rev-vdW-DF2 run on cubic copper(II) hexafluorozirconate finished: unit cell volume = 524.6 Å³, number of atoms in the cell = 32
HSE06+D3(BJ) run on rhenium hexafluoride (ReF6) (R-3) finished: unit cell volume (hexagonal axes) = 321.0 Å³, number of formula units Z = 3
r²SCAN+U run on tetrauranium nonaoxide (U4O9) (Pm-3m) finished: unit cell volume = 160.0 Å³, number of formula units Z = 1
r²SCAN+rVV10 run on WC-type molybdenum mononitride finished: unit cell volume (2 atoms) = 20.04 Å³
r²SCAN run on Al6As5Sb (P-4m2) finished: unit cell volume (Z = 1) = 286.8 Å³
r²SCAN run on LiCaB10 (Cmmm) finished: unit cell volume = 449.8 Å³, number of formula units Z = 4
SCAN run on KAgO2 (Pmmm) finished: unit cell volume = 61.91 Å³, number of atoms in the cell = 4, volume per atom = 15.48 Å³
HISS run on Hf4Zr2GaBi2 (Amm2) finished: unit cell volume = 397.0 Å³, number of formula units Z = 2, volume per atom = 22.06 Å³
r²SCAN run on Ag4SiGeSe2Te4 (Cm) finished: unit cell volume = 692.7 Å³, number of formula units Z = 2, volume per atom = 28.86 Å³
PET-OMat-S (machine-learned potential) run on cubic silver oxide finished: unit cell volume = 111.4 Å³, number of formula units Z = 2
r²SCAN run on Ac2O2Te (I4/mmm) finished: unit cell volume = 247.4 Å³, number of atoms in the cell = 10
r²SCAN run on KScO2 (I-42d) finished: unit cell volume (Z = 4) = 282.7 Å³, volume per atom = 17.67 Å³